First-principles data

NaLaAlSbO6 in #146 by DD-r2SCANH with spin-orbit coupling => calculated VBM–CBM gap 6.0 eV